- Hf2ON2 (P1): derived from evGW0 from r²SCAN and from G0W0 from r²SCAN ΔEg (evGW₀ − G₀W₀) 0.11 eV